Calculated properties

At the DFT (r2SCAN) level, K4CaPu3O8 (R-3m) shows a states at Fermi level with spin-orbit coupling of 0.49 per eV per atom.
At the DFT (r2SCAN) level, Hf₄N₂Ni (Cmcm) shows a states at Fermi level with spin-orbit coupling of 0.49 per eV per atom and a cohesive energy with spin-orbit coupling of 6.78 eV/atom.
At the DFT (r2SCAN) level, Sr2Au2Zn (Immm) shows a states at Fermi level with spin-orbit coupling of 0.36 per eV per atom.
At the r²SCAN+rVV10 level, CsI₈PuRb₂ (P2/m) shows a states at Fermi level with spin-orbit coupling of 0.35 per eV per atom.
At the DFT (r2SCAN) level, GaPtSm (Pnma) shows a states at Fermi level with spin-orbit coupling of 0.52 per eV per atom.
At the DFT (r2SCAN) level, C₂GeNb₄Sn (P-6m2) shows a states at Fermi level with spin-orbit coupling of 0.48 per eV per atom.
According to DFT (r2SCAN), WPt5 (P-62m) has a states at Fermi level with spin-orbit coupling of 1.01 per eV per atom and a cohesive energy with spin-orbit coupling of 5.71 eV/atom.
According to DFT (r2SCAN), MoNb₆Ta₃ (P2₁/m) has a states at Fermi level with spin-orbit coupling of 1.17 per eV per atom.